First-principles data

| Formula | Symmetry | Theory | B/G | Longitudinal sound velocity vL [km/s] | S-wave velocity VS [km/s] | Average sound speed v_avg [km/s] | Debye temperature [K] | Minimum phonon thermal conductivity [W/m·K] |
|---|---|---|---|---|---|---|---|---|
| CaYCuS3 | Pnma | DFT-r2SCAN | 1.82 | 5.33 | 3.00 | 3.34 | 362 | 0.84 |